compound & space group & case & functional & remark & result \\
\hline
monoclinic C3 Cl4 Se2 & P2$_1$/m & neutral antisite chlorine on the selenium sublattice (ClSe), cell size N$_{atoms}$ = 36 & r²SCAN+D3(BJ)-ATM & - & total spin magnetic moment of the cell 1 Bohr magnetons; maximum site-projected spin moment 0.208 Bohr magnetons \\
Cs2TlTiBr6 & I4/mmm & - & HSE06 & - & total spin magnetic moment of the cell 3 Bohr magnetons; maximum site-projected spin moment 0.902 Bohr magnetons \\
cubic BaSnO$_3$ & - & molybdenum replacing tin (MoSn), substitution level 1/7 & r2SCAN & - & total spin magnetic moment of the cell 1.926 Bohr magnetons \\
tetragonal Hg1 Na2 Se2 & I4/mmm & lead replacing sodium (PbNa), substitution level 1/10 & r2SCAN & - & total spin magnetic moment of the cell 0.999 Bohr magnetons; maximum site-projected spin moment 0.175 Bohr magnetons \\
rhombohedral BiAlO3 & R3c & Pd substituting for Al, 1 in 8 & r²SCAN+rVV10 & - & total spin magnetic moment of the cell 1 Bohr magnetons; maximum site-projected spin moment 0.611 Bohr magnetons \\
In1 Si1 Te3 & - & gallium replacing silicon (GaSi) in a sheet, substitution level 1/6 & PBEsol & doubtful & total spin magnetic moment of the cell 0.437 Bohr magnetons; maximum site-projected spin moment 0.025 Bohr magnetons \\
orthorhombic O5 Ta2 & Pmmn & platinum replacing tantalum (PtTa), 12.5% Pt doping & LDA & doubtful & total spin magnetic moment of the cell 0.364 Bohr magnetons; maximum site-projected spin moment 0.114 Bohr magnetons \\
Mg3Cd3Se4Te2 & P1 & neutral Mg vacancy (site 1 of 3), 24-atom cell & HSE12s & doubtful & total spin magnetic moment of the cell 2 Bohr magnetons \\
orthorhombic La1 O4 Ta1 & Cmc2$_1$ & carbon replacing oxygen (CO) (site 1 of 4), 12.5% C doping & r2SCAN & - & total spin magnetic moment of the cell 2 Bohr magnetons; maximum site-projected spin moment 1.107 Bohr magnetons \\
monoclinic S4 Te2 V1 Zr2 & Cm & neutral lithium interstitial (Li$_{\mathrm{i}}$), cell size N$_{atoms}$ = 27 & HISS & - & total spin magnetic moment of the cell 6.016 Bohr magnetons; maximum site-projected spin moment 1.884 Bohr magnetons \\
stibnite Sb$_2$S$_3$ & - & tungsten replacing antimony (WSb) (5-fold site), substitution level 1/16 & rVV10 & - & total spin magnetic moment of the cell 2.995 Bohr magnetons; maximum site-projected spin moment 1.416 Bohr magnetons \\
Sr3As2 & C2/m & Se substituting for As, 1 in 14 & r²SCAN+rVV10 & doubtful & total spin magnetic moment of the cell 0.250 Bohr magnetons; maximum site-projected spin moment 0.006 Bohr magnetons \\
monoclinic Ca2 Ir1 Ni1 O6 & C2/m & palladium replacing iridium (PdIr), substitution level 1/4 & r²SCAN+rVV10 & - & total spin magnetic moment of the cell 13 Bohr magnetons; maximum site-projected spin moment 1.618 Bohr magnetons \\
zircon-type HfSiO$_4$ & - & silver replacing hafnium (AgHf), substitution level 1/6 & r2SCAN & doubtful: the moment doesn't fit the electron count, so bands are partly filled on this k-mesh & total spin magnetic moment of the cell 1.22 Bohr magnetons; maximum site-projected spin moment 0.161 Bohr magnetons \\
tetragonal C1 Cr1 N2 Ti2 & I4mm & vanadium replacing chromium, 20% V doping & HSE06 & not the ground state; doubtful & total spin magnetic moment of the cell 7.445 Bohr magnetons; maximum site-projected spin moment 2.665 Bohr magnetons \\
pyrite-type GeN$_2$ & - & tungsten replacing germanium (WGe), substitution level 1/8 & PBEsol & - & total spin magnetic moment of the cell 2 Bohr magnetons; maximum site-projected spin moment 0.999 Bohr magnetons \\
In2Si2O7 & C2/m & Mn substituting for In, 1 in 6 & r²SCAN+rVV10 & - & total spin magnetic moment of the cell 4 Bohr magnetons; maximum site-projected spin moment 3.502 Bohr magnetons \\
orthorhombic Ge3 Si4 Sn1 & Pmm2 & neutral vacancy on the germanium sublattice (VGe) (site 1 of 2), cell size N$_{atoms}$ = 32 & PBEsol & doubtful & total spin magnetic moment of the cell 0.345 Bohr magnetons; maximum site-projected spin moment 0.027 Bohr magnetons \\
orthorhombic Ag3 Te4 V1 & Pmn2$_1$ & iodine replacing tellurium (I$_{\mathrm{Te}}$) (site 3 of 3), substitution level 1/16 & PBEsol & - & total spin magnetic moment of the cell 1 Bohr magnetons; maximum site-projected spin moment 0.980 Bohr magnetons \\
H4MnO2Cl2 & C2/m & neutral H vacancy, 36-atom cell & PBEsol & not the ground state & total spin magnetic moment of the cell 19 Bohr magnetons \\
tetragonal P1 Ta1 & I4$_1$md & manganese replacing tantalum (MnTa), 10% Mn doping & optB88-vdW & - & total spin magnetic moment of the cell 1.91 Bohr magnetons; maximum site-projected spin moment 2.329 Bohr magnetons \\
PdAg2F5 & P-1 & neutral F vacancy (site 3 of 3), 32-atom cell & PBEsol & - & total spin magnetic moment of the cell 1 Bohr magnetons; maximum site-projected spin moment 0.363 Bohr magnetons \\
monoclinic Ca1 P4 & P2$_1$/c & neutral vacancy on the phosphorus sublattice (VP) (4-fold site), cell size N$_{atoms}$ = 30 & r2SCAN & - & total spin magnetic moment of the cell 1 Bohr magnetons; maximum site-projected spin moment 0.254 Bohr magnetons \\
In2AlP2As & Cm & neutral Al vacancy (next to 1 As and 3 P), 36-atom cell & LDA & doubtful & total spin magnetic moment of the cell 0.496 Bohr magnetons; maximum site-projected spin moment 0.051 Bohr magnetons \\